Computed values

tetragonal Ba₂IrPd₃Sn₄ in P4̄m2, No. 115 by DFT (r2SCAN) -> states at Fermi level with spin-orbit coupling 0.54 per eV per atom
KMgH₃(110)/Ge(110) stack, lattice match 2 by r²SCAN+rVV10 -> work of separation 1.36 J/m², shortest distance across 1.57 Å, interface dipole -1.90 eV
hexagonal CdO (cadmium(II) oxide) in P6₃/m, No. 176 by DFT-LDA (remark: doubtful: it includes the strain energy of another functional's geometry) -> formation energy -1.07 eV/atom [experiment: CdO (monteponite, Fm-3m): formation enthalpy = -258.2 kJ/mol]
sarcopside-type cobalt(II) phosphate by r²SCAN+U -> bulk over shear modulus 2.14, longitudinal sound speed 6.34 km/s, transverse sound speed 3.40 km/s, mean sound speed 3.80 km/s, Debye temperature 506 K, minimum lattice thermal conductivity 1.5 W/(m K)
trigonal TlMgMnCl₆ in P3̄, No. 147 by r²SCAN+U+rVV10 shifted to the HSE06 gap -> refractive index at 589 nm (across c) 1.69, refractive index at 589 nm (along c) 2.52
orthorhombic CdZn₂S₂Se in Imm2, No. 44 by PET-OMat-S (machine-learned potential) -> formation energy -0.72 eV/atom
Cu2Ga2SeS3 in C2, electrons by r²SCAN+SOC -> Seebeck coefficient at 600 K (doping 1e+18 per cm³) -351 μV/K, Seebeck coefficient at 600 K (doping 1e+19 per cm³) -169 μV/K, Seebeck coefficient at 600 K (doping 1e+20 per cm³) -56 μV/K
orthorhombic Ba₂ZnSn₃ in Fmmm, No. 69 by DFT (r2SCAN) -> density 5.74 g/cm³